DFT results

crystal & symmetry & theory & result \\
\hline
HgNb$_6$Sn & Pm$\bar{3}$ & MACE-MPA-0 (machine-learned potential) & cell volume V 151.2 Å³; number of atoms in the cell 8 \\
LaVN2F2 & Imma & PW91 & cell volume V (Z = 4) 401.6 Å³ \\
Ta2O5 & Cmmm & optPBE-vdW & cell volume V 199.0 Å³; number of formula units Z 2 \\
auricupride (AuCu$_3$) & - & EAM (force field) & cell volume V 52.74 Å³; number of formula units Z 1 \\